{"compound": "Sr2HgI4", "space_group": "R-3m", "method": "r²SCAN", "orientationally averaged effective hole mass (harmonic average) [mₑ]": 0.958}
{"compound": "In3Al2PSb4", "space_group": "C2", "system": "-1.5% biaxial strain in the (001) plane", "method": "PBEsol", "orientationally averaged effective hole mass (harmonic average) [mₑ]": 0.107, "strain energy per atom [meV per atom]": 4.260, "direction-averaged in-plane stress σ_ip (positive for tension) [GPa]": -1.371}
{"compound": "Pb6S5Te", "space_group": "C2/m", "method": "r²SCAN+rVV10", "remark": "doubtful", "orientationally averaged effective hole mass (harmonic average) [mₑ]": 0.137}
{"compound": "Li2Ga2S3Te", "space_group": "C2", "method": "PBEsol", "orientationally averaged effective hole mass (harmonic average) [mₑ]": 0.545, "Hill shear modulus [GPa]": 19.11, "Young's modulus E in the Hill approximation [GPa]": 49.59, "Poisson's ratio (Voigt–Reuss–Hill average)": 0.297, "longitudinal sound velocity v_l (polycrystalline) [km s⁻¹]": 4.294}